Simulation summary

When NiCaO2 (R-3m, No. 166) is calculated with DFT-r2SCAN, the volume of the unit cell (hexagonal axes, 12 atoms) is 132.5 Å³ and the volume per atom is 11.04 Å³.
We ran DFT-PBEsol on AlGa2ScN4 (P3m1, No. 156) and found that its volume of the unit cell is 94.74 Å³, its number of formula units Z is 1 and its volume per atom is 11.84 Å³.